Simulation summary

Compound; Space group; Method; Enthalpy of formation [eV/atom]
BaAg2SiTe2Se2; C2; r2SCAN+rVV10; -0.76